First-principles data

RbIn2BiI6 (R3) was studied in HISS, where its volume of the conventional unit cell (hexagonal axes) equals 1482 Å³ and its number of atoms in the cell equals 30.
Cs3HF2 (P-3m1, no. 164) was studied in PBEsol, where its volume of the conventional unit cell equals 165.5 Å³ and its number of formula units Z equals 1.